Simulation summary

1. Ca₂LaNbO₆ (Pc, No. 7), La antisite on the Nb site (LaNb): r2SCAN with HSE06 band edges transition level above valence band (-1/-2) 1.72 eV, transition level below conduction band (-1/-2) 3.38 eV
2. Sr₆Mn₂RuO₁₂ (C2/m, No. 12): r2SCAN+U elastic constant (C44) 68.0 GPa, elastic constant (C55) 67.6 GPa, elastic constant (C66) 41.7 GPa, elastic constant (C15) -0.1 GPa, elastic constant (C25) 0.1 GPa, elastic constant (C35) 0.2 GPa
3. ScNbCoRu (F-43m, No. 216): r2SCAN meta-GGA interband ε2 (0.5 eV) 71, interband ε2 (0.75 eV) 41, interband ε2 (1 eV) 24, interband ε2 (1.25 eV) 25, interband ε2 (1.5 eV) 23, interband ε2 (2 eV) 24
4. In₅Sb₃As₂ (C2, No. 5): PET-OMat-S (machine-learned potential) elastic Debye temperature 202.0 K
5. Ti₄NbCo₃ (Pmmm, No. 47): r2SCAN meta-GGA permittivity at 633 nm (ε1) 2.8, permittivity at 633 nm (ε2) 29
6. In₂GaAl₂P₅ (I-4m2, No. 119): DD-r2SCANH+SOC theoretical band gap 2.37 eV
7. CoInSn₃ (C2/m, No. 12): r2SCAN meta-GGA reflectance (450 nm) 68 %, reflectance (550 nm) 68 %, reflectance (633 nm) 67 %, reflectance (650 nm) 67 %
8. TiTaMo₆ (Amm2, No. 38): r2SCAN meta-GGA elastic constant (C11) 366 GPa, elastic constant (C12) 155 GPa, elastic constant (C13) 210 GPa, elastic constant (C22) 418 GPa, elastic constant (C23) 155 GPa, elastic constant (C33) 369 GPa
9. non-crystalline O-Sc (40 at.% Sc, balance O), Sc-site Ti (TiSc): HSE06 hybrid DFT (remark: this method failed its lab check; a learned potential made the glass) standard deviation over sites of the transition level above valence band (+1/0) 0.19 eV, standard deviation over sites of the transition level above valence band (0/-1) 0.18 eV
10. Hg₄SSe₂Te (Pmm2, No. 25), at 2 GPa: r2SCAN meta-GGA volume 29.0 Å³/atom
11. La₁₀Se₁₉ (P4₂/n, No. 86), Se vacancy (VSe), 8g site at (0.07, 0.61, 0.75), under growth conditions most favorable to the defect: r2SCAN+rVV10 with HSE06 band edges (remark: further charges may be stable) formation energy with Fermi level at valence band top (charge +2) 0.21 eV, formation energy with Fermi level at valence band top (charge +1) 0.67 eV, formation energy with Fermi level at valence band top (charge 0) 0.68 eV, formation energy with Fermi level at valence band top (charge -1) 1.69 eV, formation energy with Fermi level at valence band top (charge -2) 2.61 eV
12. Pd₄PtAg₅ (P-1, No. 2): r2SCAN meta-GGA shear modulus 45.1 GPa, Young's modulus 123 GPa, Poisson ratio 0.36, density 12 g/cm³, hydrostatic bulk modulus 146 GPa, universal anisotropy index 1.5